Calculated properties

Compound  Space group  System  Theory  Remark  Result
AgFeO2  C2/c  at 600 K  r²SCAN+U  -  phonon thermal conductivity along the a axis 3.4 W/mK; b-direction phonon thermal conductivity k<sub>ph</sub> 4.1 W/mK; c-axis lattice thermal conductivity 4.7 W/mK
PuCe<sub>2</sub>CaN<sub>4</sub>  Imma  -  DFT-HSE06  -  calculated spin-resolved band gap (one channel) 1.58 eV
Al<sub>2</sub>GaAs<sub>3</sub>  Pmn2<sub>1</sub>  (100) face, film thickness 12.1 Å  PBEsol+D3(BJ)  -  CBM depth below vacuum 4.26 eV
C5H9N3  P212121  -  r²SCAN+rVV10  -  energy separation between the two highest valence bands 0.00 eV
InF<sub>3</sub> (indium(III) fluoride)  Pm-3m  conduction electrons  HSE06 + spin-orbit coupling  -  S (300 K, doping 1e+18 cm⁻³) -386 uV/K; S (300 K, doping 1e+19 cm⁻³) -196 uV/K; S (300 K, doping 1e+20 cm⁻³) -59 uV/K
Ag<sub>2</sub>CaSr  P4/mmm  -  DFT-r2SCAN  -  EFG tensor eigenvalue V<sub>zz</sub> for Sr 1.78 ×10²¹ V/m²; EFG asymmetry (Sr) 0.00; size of the Sr NMR quadrupolar coupling C<sub>Q</sub> 13.1 MHz; highest zero-field quadrupole resonance frequency of the Sr nuclei 2.18 MHz; EFG tensor eigenvalue V<sub>zz</sub> for Ca -0.51 ×10²¹ V/m²; EFG asymmetry (Ca) 0.00
C<sub>24</sub>H<sub>28</sub>N<sub>2</sub>  P-1  -  r²SCAN+rVV10  -  first-neighbor distance r(C–H) 1.08 Å; shortest C–C bond length 1.37 Å; first-neighbor distance r(C–N) 1.41 Å
Ga<sub>3</sub>Ir<sub>2</sub>Ca  Cmcm  -  DFT-r2SCAN  -  DOS at the Fermi level (SOC included) 0.43 per eV per atom
Fe<sub>4</sub>MoHf<sub>5</sub>  P4/mmm  -  DFT-r2SCAN  -  magnetic moment 0.00 μ_B/atom
CoHfYAs<sub>2</sub>  P6<sub>3</sub>mc  -  DFT-r2SCAN  -  G 73.7 GPa; Young's modulus E 184 GPa; negative ratio of transverse to axial strain 0.25; density ρ 8.45 g cm⁻³; B 120 GPa; A<sub>U</sub> 0.10
AlIn<sub>2</sub>P<sub>3</sub>  I-4m2  hole carriers  HSE06 + spin-orbit coupling  -  largest ratio of power factor to scattering time at room temperature 11 ×10¹⁰ W/(m K² s); largest ratio of power factor to scattering time at 600 K 36 ×10¹⁰ W/(m K² s); largest ratio of power factor to scattering time at 900 K 64 ×10¹⁰ W/(m K² s)
SnGe  P6<sub>3</sub>mc  -  DFT-r2SCAN  -  DOS at the Fermi level 0.010 per eV per atom
Ag<sub>4</sub>W<sub>4</sub>Zr<sub>3</sub>Hf  I4mm  -  r²SCAN+SOC  doubtful: it includes the strain energy of another functional's geometry  E<sub>mix</sub> (ref. HfWAg and ZrWAg, both P4/nmm) 5.541 meV/atom
MoMnY<sub>2</sub>O<sub>6</sub>  P2<sub>1</sub>/c  -  r²SCAN+U  -  maximum magnetic moment on an individual atom 4.18 μB; J<sub>s</sub> 0.29 T; magnetic energy difference ΔE = E<sub>other</sub> − E<sub>FM</sub> (lowest-energy other order) -20 meV per magnetic atom
PdSO<sub>4</sub> (palladium(II) sulfate)  C2/c  -  DFT-r2SCAN  -  wavenumber of the most intense infrared band 1025 cm^-1; intensity of the strongest IR band 1678 km/mol; ΣI_IR 4966 km/mol; highest polar LO phonon frequency 1154 cm^-1
mullite-type Al<sub>2</sub>Ga<sub>2</sub>Bi<sub>2</sub>O<sub>9</sub>  -  -  DFT-r2SCAN  -  hole eff. mass (a direction) 1.1 m0; b-axis hole mass m<sub>h</sub>,b 5.1 m0; hole effective mass along the c axis 5.6 m0
ReTb<sub>3</sub>O<sub>7</sub>  Amm2  -  DFT-HSE06  4f moments left out  largest sphere-integrated Re moment magnitude 0.87 μB
NbMnLaBaO<sub>6</sub>  P1  -  r²SCAN+U and HSE06  signs depend on the cell's orientation  piezoelectric charge coefficient d21 -3.2 pC/N; piezoelectric charge coefficient d22 6.6 pC/N; piezoelectric charge coefficient d23 0.4 pC/N; piezoelectric charge coefficient d24 -4.6 pC/N; piezoelectric charge coefficient d25 -0.5 pC/N; piezoelectric charge coefficient d26 0.4 pC/N
ScRhGa  P-62m  -  DFT-r2SCAN  -  product of resistivity and electron mean free path along the least favourable axis 24.5 ×10⁻¹⁶ Ω m²
BaFe2(SeO3)4  P2/c  (10-2) surface, ending in half a plane of Fe over Se, from the bulk band edges  r²SCAN+U  -  surface ionization potential (IP) 6.42 eV
Ag<sub>5</sub>CaSbO<sub>6</sub>  P-31c  -  DFT-r2SCAN  -  ∂E<sub>g</sub>/∂p 15.9 meV/GPa; calculated bandgap volume deformation potential α<sub>V</sub> -1.76 eV; calculated derivative of the smallest direct gap with respect to ln V -1.76 eV; B 111 GPa
Ga<sub>3</sub>Ir<sub>3</sub>TiHf<sub>2</sub>Mg<sub>3</sub>  Imm2  (001) biaxial strain, ε = +3.6%  DFT-r2SCAN  -  softest optical mode frequency at q = 0 (negative if unstable) 45.68 cm^-1; average high-frequency dielectric constant 18.98; isotropically averaged refractive index n(λ → ∞) 4.356
2Ha-tantalum diselenide  -  Sr<sub>Ta</sub> center, 1 out of 8  HSE06+D3(BJ)  doubtful: the cells may differ in a second way, such as a distortion that only some of them made, so their differences needn't come from the stated change  DOS near E<sub>F</sub> (about ±0.4 eV) 0.427 states/eV per atom
BN  R3m  -  r²SCAN+rVV10, without spin-orbit coupling, averaged at 300 K, over all directions  -  average hole effective mass 0.86 m0